{"compound": "HfSiO4", "space_group": "#141", "method": "DFT-PBEsol", "lowest Γ-point phonon frequency excluding acoustic modes (imaginary reported as negative) [cm-1]": 135.4}